Simulation summary

crystal  symmetry  theory  result
CaZn2(OH)6·2H2O  #14  r²SCAN  ΔE_hull 0.0 meV atom⁻¹; atomization energy per atom 3.83 eV per atom; density 2.65 g cm⁻³
SrFeF6  #2  r²SCAN+U  valence band edge splitting ΔE_v between spin channels 0.94 eV; opposite-spin CBM relative to the overall CBM 1.83 eV